First-principles data

| compound | symmetry | functional | result |
|---|---|---|---|
| CoGa(110) grown on K2Se(110) | - | r2SCAN+rVV10 | shortest film–substrate distance 2.51 Å; interfacial dipole shift 2.01 eV |
| C4H6N2S2Pb | Pmmn | HISS | calculated lowest direct band-gap energy E_dir 4.750 eV |